DFT results

r2SCAN+U gives Al9CrO12(BO3)2 (P1) a magnetic moment per formula unit of 3.0 μB.
r2SCAN+rVV10 predicts that benitoite (BaTiSi3O9) has a total spin moment per formula unit of 0.00 μB.
WC gives Mn6MgInC2 (Fm-3m) (remark: another spin order may be lower) a total magnetic moment of 9.32 μB/formula unit.
r2SCANh predicts that VO2(B) (C2/m) (remark: the magnetic order is undecided) has a net magnetic moment of 1.00 μB/formula unit.
r2SCAN gives Ac2CTe (R-3m) a magnetic moment per formula unit of 0.00 μB.
r2SCAN predicts that Na3Mn2ScSe6 (C2/m) has a net moment per formula unit of 8.00 μB.
r2SCAN+rVV10 predicts that K2PuCl4F2 (C2/m) has a total magnetic moment per formula unit of 4.00 μB.
r2SCAN gives NaCrP2O7 (P21) (remark: another spin order may be lower) a total magnetic moment of 3.00 μB/formula unit.
r2SCAN gives AuIrSe4 (P2/m) a total magnetic moment per formula unit of 0.00 μB.
r2SCAN+U predicts that SrYTi2O6 (Pc) has a magnetic moment per formula unit of 1.0 μB.
r2SCAN predicts that Ba2Ir3In (R-3m) has a net magnetic moment of 0.00 μB/formula unit.
r2SCAN predicts that LiYSi (P-62m) has a magnetic moment per formula unit of 0.00 μB.